{"compound": "BaAu2Zn", "space_group": "R-3m", "method": "DFT (r2SCAN)", "interband ε2 (0.5 eV)": 32, "interband ε2 (0.75 eV)": 35, "interband ε2 (1 eV)": 28, "interband ε2 (1.25 eV)": 21, "interband ε2 (1.5 eV)": 13, "interband ε2 (2 eV)": 11}
{"compound": "FeMnPt", "space_group": "#44", "system": "cell parameters taken from MnFeNi", "method": "PBEsol+DMFT", "calculated band gap [eV]": 0.00}
{"compound": "C19H15F3N2", "space_group": "P-1", "method": "r2SCAN+rVV10", "energy above hull [meV/atom]": 289, "cohesive energy [eV/atom]": 5.12, "density [g/cm³]": 1.44}
{"compound": "Ba2Cu5Zn12", "space_group": "R-3m", "method": "DFT (r2SCAN)", "plasma frequency [eV]": 3.82, "rms Fermi velocity [×10⁵ m/s]": 5.42, "resistivity times mean free path [×10⁻¹⁶ Ω m²]": 20.3, "lowest plasma frequency [eV]": 3.44, "highest plasma frequency [eV]": 4.47, "resistivity times mean free path along best axis [×10⁻¹⁶ Ω m²]": 15.6}
{"compound": "Cd3MgSe4", "space_group": "#215", "method": "hybrid DFT (HSE06)", "calculated band gap [eV]": 2.00}
{"compound": "K6O2S", "space_group": "#162", "system": "at 6 GPa", "method": "WC", "calculated smallest direct gap [eV]": 1.670}
{"compound": "Hf2CrSi2", "space_group": "C2/m", "method": "DFT (r2SCAN)", "nearest neighbours (Cr–Si) [Å]": 2.34, "nearest neighbours (Si–Si) [Å]": 2.37, "nearest neighbours (Hf–Si) [Å]": 2.70}
{"compound": "tricopper silicide", "space_group": "#139", "method": "DFT (r2SCAN)", "states at the Fermi level [per eV per atom]": 0.23}
{"compound": "AsTeU", "space_group": "#139", "method": "DFT (r2SCAN)", "mean Bader charge (U) [e]": 1.68, "mean Bader charge (As) [e]": -0.71, "mean Bader charge (Te) [e]": -0.97}
{"compound": "dicesium telluride", "space_group": "#62", "method": "hybrid DFT (HSE06)", "calculated least direct gap [eV]": 2.65, "calculated band gap with spin-orbit coupling [eV]": 2.51, "expt.": "band gap = 3.3 eV, band gap = 3.2 eV (p-type)"}
{"compound": "IrMo2Rh", "space_group": "#123", "system": "(001) biaxial strain, ε = +2.4%", "method": "DFT (r2SCAN)", "remark": "doubtful: differences from other cells or methods may come from unequal k-meshes, smearings or other settings", "lowest optical phonon at the zone centre (negative if imaginary) [cm⁻¹]": 114.2}
{"compound": "HfMo3Se2Te6", "space_group": "#156", "method": "BEEF-vdW", "formation energy [eV per atom]": -0.42}